First-principles data

ZnBeS2 (Pmc21), holes
functional: r2SCAN + SOC
absolute Seebeck coefficient S(T = 900 K) at doping level N = 1e+18 cm⁻³: 666 uV/K
absolute Seebeck coefficient S(T = 900 K) at doping level N = 1e+19 cm⁻³: 469 uV/K
absolute Seebeck coefficient S(T = 900 K) at doping level N = 1e+20 cm⁻³: 280 uV/K
absolute Seebeck coefficient S(T = 900 K) at doping level N = 1e+21 cm⁻³: 139 uV/K

cubic Kr (Fm-3m, No. 225), 1.5 GPa
functional: r2SCAN+D3(BJ)
remark: doubtful
hole effective mass m_h* harmonically averaged over directions: 1.423 m₀

orthorhombic yttrium iron carbide (YFe2C2) (Fddd, No. 70)
functional: r2SCAN meta-GGA
imaginary part of the interband dielectric function at 3 eV: 13
imaginary part of the interband dielectric function at 5 eV: 10

Bi4V2O11 (Cm)
functional: r2SCAN meta-GGA
remark: has imaginary modes
most negative phonon frequency: -25 cm-1
phonon cut-off frequency ν_max: 980 cm-1
highest LO phonon frequency at Γ: 971 cm-1

211 MAX phase Nb2AlC
functional: r2SCAN meta-GGA
sum of the elastic compliance constants s11 and s12 at 0 K: 3.02 1/TPa
elastic compliance S13 at 0 K: -1.17 1/TPa
elastic compliance S33 at 0 K: 4.19 1/TPa

GaAl5As6 (P-4m2)
functional: HSE06 hybrid DFT
theoretical smallest direct gap: 2.103 eV

Rh5CuZn4 (P4/mmm)
functional: r2SCAN meta-GGA
⟨q_Bader⟩(Rh): -0.42 e
⟨q_Bader⟩(Cu): 0.22 e
⟨q_Bader⟩(Zn): 0.46 e

tetragonal intermetallic YPtAuGa2 (P4/nmm, No. 129)
functional: r2SCAN meta-GGA
shear modulus μ: 28.7 GPa
Young's modulus E: 79.9 GPa
Poisson's ratio σ: 0.39
density ρ: 10.8 g/cm3
bulk modulus B: 124 GPa
Ranganathan–Ostoja-Starzewski anisotropy index: 0.25

tetragonal intermetallic Y6ScIn (P4/mmm, No. 123)
functional: r2SCAN meta-GGA
largest sphere-integrated spin magnetic moment: 0.41 μ_B

tetragonal cesium beryllium phosphide (CsBe4P3) (P4/mmm, No. 123)
functional: r2SCAN meta-GGA
formation enthalpy: -0.46 eV per atom

2D heterostructure PtSeTe/MoSe2
functional: r2SCAN+rVV10 with HSE06 band edges
remark: this method failed a lab check: barrier for holes
band offset VBM(MoSe2) − VBM(PtSeTe): -0.734 eV

monoclinic intermetallic FeCo4Ni8 (C2/m, No. 12), 8 GPa
functional: HISS
DOS within ~0.4 eV of E_F: 0.291 states/eV per atom
degree of spin polarisation around E_F: -34.20 %
largest atomic spin magnetic moment: 3.337 μ_B

rhombohedral MgMn2(BO3)2 (R-3, No. 148)
functional: r2SCAN+U
largest sphere-integrated spin magnetic moment: 4.16 μ_B

RbNaS (P4/nmm), Cl on S's site
functional: HSE06 hybrid DFT
remark: further charges may be stable
charge-state transition level (1+/0) referenced to the VBM: 3.39 eV
donor ionization energy (1+/0): 0.08 eV

monoclinic C9H8Cl2O (P21/c, No. 14)
functional: r2SCAN+rVV10
theoretical direct gap E_g^dir: 3.07 eV

Sr2CoScAsO3 (P4/nmm)
functional: r2SCAN meta-GGA
electronic density of states at the Fermi level N(E_F): 0.13 per eV per atom

tetragonal rubidium beryllium arsenide (RbBe4As3) (P4/mmm, No. 123), neutral V_As (4-fold site), 32-atom supercell
functional: DFT-LDA
remark: doubtful: the moment doesn't fit the electron count, so bands are partly filled on this k-mesh
cell spin magnetic moment: 0.771 μ_B
largest atomic spin magnetic moment: 0.020 μ_B

monoclinic Fe4(PO4)3 (C2/c, No. 15)
functional: r2SCAN+U shifted to the HSE06 gap
zero-frequency electronic refractive index: 2.15
ε_inf: 4.61
optical constant n at 589 nm: 1.71
long-wavelength refractive-index anisotropy: 0.663
birefringence (λ = 589 nm): 0.120
absorption threshold for vertical transitions at α = 1 μm⁻¹: 0.94 eV

orthorhombic barium lanthanum titanium oxide (BaLa2Ti3O10) (Cmcm, No. 63), p-type carriers
functional: r2SCAN + SOC
absolute Seebeck coefficient S(T = 900 K) at doping level N = 1e+18 cm⁻³: 834 uV/K
absolute Seebeck coefficient S(T = 900 K) at doping level N = 1e+19 cm⁻³: 636 uV/K
absolute Seebeck coefficient S(T = 900 K) at doping level N = 1e+20 cm⁻³: 438 uV/K
absolute Seebeck coefficient S(T = 900 K) at doping level N = 1e+21 cm⁻³: 242 uV/K

cubic intermetallic ScTiMn4 (F-43m, No. 216)
functional: LDA (VWN)
DOS within ~0.2 eV of E_F: 1.378 states/eV per atom
degree of spin polarisation around E_F: 30.81 %
largest atomic spin magnetic moment: 0.421 μ_B

K3V2Br2F5 (I4/mmm)
functional: r2SCAN+U
total magnetic moment per atom: 0.00 μB/atom

Cu(001)–NiGe(210) interface
functional: r2SCAN+rVV10
ideal work of separation: 2.62 J m⁻²
interfacial work of adhesion (bounded above by 2γ of the metal): 2.62 J m⁻²
contact angle θ: 73 deg
interface distance d_int: 1.53 Å

monoclinic intermetallic W2FeNi6 (C2/m, No. 12)
functional: r2SCAN meta-GGA
theoretical energy gap including spin-orbit interaction: 0.00 eV

W5InB18 (P3m1)
functional: r2SCAN meta-GGA
total magnetic moment per atom: 0.00 μB/atom